formula  space group  method  remark  result
orthorhombic SrCuAg  Imm2  DFT (r2SCAN)  -  net moment 0.00 μB per formula unit
Ag24P7NSe32  Cm  r²SCANh  -  magnetic moment per formula unit 0.00 μB
triclinic LiCu15Cd8Si8Se24S8  P1  r²SCANh  -  total spin moment per formula unit 0.00 μB
monoclinic MgRuO4Cl  C2/m  rev-vdW-DF2  another spin order may be lower  total spin moment 1.03 μB per formula unit
orthorhombic Li12Cu5Cl9  Amm2  rev-vdW-DF2  -  total spin moment 0.00 μB/formula unit
trigonal PdCrTe2  P-3m1  DFT (r2SCAN)  -  magnetic moment 0.00 μB per formula unit
orthorhombic NiInF5  Cmcm  PBE+U  -  total spin moment 0.00 μB per formula unit
VFe2Zn3  P4/mmm  DFT (r2SCAN)  another spin order may be lower  total spin moment 5.33 μB/formula unit
orthorhombic SmSeO3Cl  Pnma  hybrid DFT (HSE06)  other calculations of this phase find no net moment  total spin moment 5.00 μB/formula unit
orthorhombic Sr3GeO4(O2)  Cmc21  r²SCAN+rVV10  -  total spin moment per formula unit 0.00 μB
orthorhombic Gd4PtHg2Ga  Pmmm  HISS  another spin order may be lower  net magnetic moment per formula unit 29.20 μB
orthorhombic HBSO5  I212121  DFT-PBE  -  total spin moment 0.00 μB/formula unit
TaRhCu  Cmcm  DFT (r2SCAN)  -  total spin moment 0.00 μB/formula unit
Ti3N  P6322  DFT (r2SCAN)  -  total spin moment 0.00 μB per formula unit
ZnThN2  Cm  hybrid DFT (HSE06)  -  total spin moment 0.00 μB/formula unit
Co3RhBi4  P-3m1  r²SCAN+rVV10  -  total spin moment 4.63 μB/formula unit
trigonal Mn9Ag2IrN3  P-3m1  PBE+rVV10L  another spin order may be lower  magnetic moment 28.93 μB per formula unit
monoclinic PbCu2O2  C2/c  hybrid DFT (HSE06)  -  magnetic moment 0.00 μB/formula unit
tetragonal Sr2CrZrO6  I4/m  r²SCAN+U  -  total magnetic moment per formula unit 0.00 μB
cubic MgZrIrCo  P-43m  TASK  another spin order may be lower  net moment 0.63 μB per formula unit
rhombohedral Tl2HfCl6  R-3  r²SCAN+rVV10  -  magnetic moment 0.00 μB per formula unit
monoclinic MgVF5  P21/c  r²SCAN+U  -  magnetic moment 2.00 μB/formula unit
RbAsP2O7  P-1  DFT (r2SCAN)  -  total spin moment 0.00 μB/formula unit
tetragonal MnAu4Zn2  I4/mmm  DFT (r2SCAN)  -  magnetic moment 0.00 μB per formula unit
rhombohedral CsRbSn2O3  R-3m  r²SCAN+rVV10  -  total magnetic moment 0.00 μB/formula unit
hexagonal NbMnAs  P-62m  PBEsol+SOC  not the ground state; doubtful: the cell's symmetry or starting geometry may have kept it from a lower structure  total spin moment 1.41 μB/formula unit
Tl2ReCl2Br4  C2/m  r²SCAN+rVV10  not the ground state  total spin moment 3.00 μB per formula unit
monoclinic CrPd2Au6  C2/m  r²SCAN+rVV10  not the ground state  net magnetic moment per formula unit 4.18 μB
rhombohedral Pt3TlInSe2  R-3m  DFT-PBE  -  net moment per formula unit 0.00 μB
NiRh3Co4  P4mm  DFT-PBEsol  another spin order may be lower  magnetic moment 7.34 μB per formula unit
SrGa2Si  Cmcm  r²SCAN+rVV10  -  total spin moment 0.00 μB per formula unit
tetragonal MnNi4Si2Ge4  I-42m  DFT (r2SCAN)  another spin order may be lower  total spin moment 4.39 μB per formula unit